Simulation summary

Au2NdSi2 in I4/mmm by DFT-PBEsol (remark: not the ground state) => conventional cell volume (10 atoms) 185.4 Å³, volume per atom 18.54 Å³
SrCaTi2O6 in Imm2 by DFT-PBEsol => conventional cell volume 229.5 Å³, number of atoms in the cell 20
LaRuSn in C2/m by DFT-r2SCAN => volume of the unit cell (Z = 4) 289.8 Å³, volume per atom 24.15 Å³
ScAg5 in C2/m by DFT-r2SCAN => unit cell volume 214.6 Å³, number of atoms in the cell 12